DFT results

r²SCAN predicts that ThCo4Ni in P-6m2, hexagonal has a maximum on-site magnetic moment of 1.72 μ_B, a magnetization of 0.79 T, a magnitude of the spin polarisation P at the Fermi energy of 72 % and a min(E_non-FM) − E_FM of 26 meV per magnetic atom. PBE gives neutral Ga on the As site (Ga_As) in GaAs in I-4m2, tetragonal (32-atom simulation cell, -2% equibiaxial strain parallel to (001)) (remark: doubtful: the moment doesn't fit the electron count, so bands are partly filled on this k-mesh) a calculated energy gap between occupied and unoccupied states of 0.000 eV. PBE gives the Cd2V2O7 (110) surface in C2/m, monoclinic (16.6 Å thick film) a surface energy per unit area of 0.35 J m⁻². r²SCAN linear response, Monte Carlo gives Ca2NiO2Cl2 in I4/mmm, tetragonal a Néel point calculated by the linear-response method of 216 K.